Simulation summary

## InZnPt (F-43m)
r2SCAN results
states at the Fermi level per eV per atom of its element (Pt 5d): 0.23
states at the Fermi level per eV per atom of its element (Zn 3d): 0.009
states at the Fermi level per eV per atom of its element (In 5s): 0.10
states at the Fermi level per eV per atom of its element (In 5p): 0.56